Calculated properties

Calculations on Mg3Zr2Bi3 (space group P63/mcm) with r2SCAN+rVV10 yield a unit cell volume of 403.8 Å³, a number of atoms in the cell of 16 and a volume per atom of 25.24 Å³. Calculations on tetragonal γ-LiAlO2 with r2SCAN+D4 yield a unit cell volume of 164.8 Å³ and a number of atoms in the cell of 16. With PBEsol, we obtain for Ga2SeSTe (space group Cc, monoclinic) a unit cell volume of 533.0 Å³, a number of atoms in the cell of 20 and a volume per atom of 26.65 Å³. With PBEsol, we obtain for NbZr2TiO8 (space group C222, orthorhombic) a cell volume V (24 atoms) of 316.5 Å³. With PBEsol, we obtain for CaHfSe3 (space group P-1) a unit cell volume of 257.6 Å³ and a number of formula units Z of 2. Calculations on TiCrGe (space group P-62m) with PBE yield a unit cell volume of 131.5 Å³ and a number of formula units Z of 3. Calculations on CuZnVSe4 (space group I-4) with r2SCAN+rVV10 yield a unit cell volume of 316.4 Å³ and a number of atoms in the cell of 14. Calculations on WO2F (space group P4/mmm, tetragonal) with PW91 yield a cell volume V of 59.36 Å³ and a number of formula units Z of 1. With r²SCAN, we obtain for Ra5Cl2F8 (space group R3m) a volume of the conventional unit cell (hexagonal axes, 45 atoms) of 1031 Å³ and a volume per atom of 22.91 Å³. With r²SCAN, we obtain for Ti2TaAlC2 (space group P63/mmc, hexagonal) a unit cell volume of 155.3 Å³, a number of formula units Z of 2 and a volume per atom of 12.94 Å³. Calculations on TiV2Si2C5 (space group R3m, rhombohedral) with PBE yield a unit cell volume (hexagonal axes) of 342.3 Å³ and a number of formula units Z of 3. With SevenNet-l3i5 (machine-learned potential), we obtain for Pd5PtSn8 (space group P2/m, monoclinic) a unit cell volume of 305.2 Å³ and a number of formula units Z of 1. With r²SCAN, we obtain for Lu3HfV4O12 (space group P21/m, monoclinic) a conventional cell volume (Z = 2) of 434.8 Å³ and a volume per atom of 10.87 Å³. Calculations on AgAlFBr3 (space group P1, triclinic) with PET-MAD-S 1.6 (machine-learned potential) yield a cell volume V (6 atoms) of 183.6 Å³. Calculations on RbNaPtAs2 (space group Pbcm, orthorhombic) with r²SCAN yield a unit cell volume (Z = 4) of 653.6 Å³. With r²SCAN, we obtain for Cu2ZnGeSe2STe (space group P1) a volume of the conventional unit cell (Z = 1) of 177.4 Å³. With PBE, we obtain for Fe2PtPdB2 (space group Fmm2, orthorhombic) a cell volume V of 261.6 Å³, a number of formula units Z of 4 and a volume per atom of 10.90 Å³. With r2SCAN+rVV10, we obtain for CeRu4Sb12 (space group Im-3) a conventional cell volume (34 atoms) of 802.3 Å³. With OFR2, we obtain for Ca2PdPt (space group Fm-3m, cubic) a unit cell volume (Z = 4) of 329.3 Å³. With r2SCAN+rVV10, we obtain for Ba3BeZr6Cl18 (space group R-3c) a cell volume (hexagonal axes, 168 atoms) of 4247 Å³. With r2SCAN+rVV10, we obtain for AgAuRu2Se5 (space group P21/c) a volume of the unit cell of 1377 Å³ and a number of atoms in the cell of 72. Calculations on MgBeAl4Si2N8 (space group P1, triclinic) with r²SCAN yield a conventional cell volume of 158.7 Å³ and a number of formula units Z of 1. With MS1, we obtain for Cu3NbO4 (space group I-42m, tetragonal) a unit cell volume of 199.7 Å³ and a number of atoms in the cell of 16. With PET-OMAD-S (machine-learned potential), we obtain for CsRb2I3Br6 (space group C2/m, monoclinic) a cell volume (Z = 2) of 890.3 Å³. With r2SCAN+rVV10, we obtain for ThCr2Si2-type RbCo2Se2 (space group I4/mmm, tetragonal) a volume of the conventional unit cell of 213.8 Å³ and a number of formula units Z of 2. Calculations on ordered Sn0.125Ge0.25Si0.625 (space group R3m, rhombohedral) with r²SCAN yield a cell volume (hexagonal axes) of 538.2 Å³ and a number of atoms in the cell of 24. With PBE+U, we obtain for GdNi4B4 (space group P42/nmc, tetragonal) a unit-cell volume (Z = 2) of 181.1 Å³. With r2SCAN0, we obtain for Ca15ZnO16 (space group F-43m, cubic) a unit-cell volume (Z = 4) of 1578 Å³. Calculations on Hf3Ta2C3N2 (space group I4/mmm, tetragonal) with r²SCAN yield a volume of the conventional unit cell of 231.7 Å³, a number of formula units Z of 2 and a volume per atom of 11.59 Å³. With PBE, we obtain for WTaNbC3 (space group P3m1, trigonal) a volume of the conventional unit cell of 66.15 Å³ and a number of formula units Z of 1. Calculations on AgI3 (space group R-3m, rhombohedral) with HSE06 yield a unit cell volume (hexagonal axes, 12 atoms) of 488.1 Å³. With PBEsol, we obtain for MgZrAuPd (space group F-43m, cubic) a volume of the unit cell (Z = 4) of 282.4 Å³.